{"formula": "CdSc2SnO6", "sg": "R3", "xc": "r2SCAN", "bulk modulus [GPa]": 172}
{"formula": "Mn2AlB2", "sg": "P4/mbm", "xc": "r2SCAN", "colour CIELAB (L*)": 77, "colour CIELAB (a*)": -2, "colour CIELAB (b*)": 7, "colour CIELAB (C*)": 7}
{"formula": "C9H14N4O", "sg": "P-1", "xc": "r²SCAN+rVV10", "shear modulus [GPa]": 7.5, "Young's modulus [GPa]": 19.0, "Poisson ratio": 0.28, "density [g/cm³]": 1.45, "hydrostatic bulk modulus [GPa]": 12.7, "universal anisotropy index": 2.6}
{"formula": "AlB4Sb5", "sg": "R3m", "xc": "PET-OMat-S (machine-learned potential)", "lowest optical phonon at the zone centre (negative if imaginary) [cm⁻¹]": 45.62}
{"formula": "La2PtSe", "sg": "R-3m", "xc": "r²SCAN+rVV10", "colour CIELAB (L*)": 49, "colour CIELAB (a*)": 7, "colour CIELAB (b*)": -13, "colour CIELAB (C*)": 15}
{"formula": "SrAl2Po4", "sg": "Cccm", "xc": "r²SCAN+rVV10", "calculated band gap [eV]": 1.26}
{"formula": "beta-Sr2SiO4", "sg": "P21/c", "case": "Cd substituting for Si, 1 in 4", "xc": "AM05", "remark": "doubtful: it includes the strain energy of another functional's geometry", "substitution energy [eV]": 11.10}
{"formula": "CaRh3Zn2", "sg": "P6/mmm", "xc": "r2SCAN", "mean Bader basin volume (Ca) [Å³]": 13.7, "mean Bader basin volume (Rh) [Å³]": 20.3, "mean Bader basin volume (Zn) [Å³]": 13.1}